tetragonal Y2Cu4GaAl3 in P-4m2 | r²SCAN | Y 4d PDOS at E_F (states/eV/Y atom): 0.91 | Cu 3d PDOS at E_F (states/eV/Cu atom): 0.11 | Ga 4s PDOS at E_F (states/eV/Ga atom): 0.023 | Ga 4p PDOS at E_F (states/eV/Ga atom): 0.30 | Al 3p PDOS at E_F (states/eV/Al atom): 0.48
orthorhombic Cs2Cd3SiAs4 in C222 | r2SCAN+rVV10 | enthalpy of formation: -0.42 eV atom⁻¹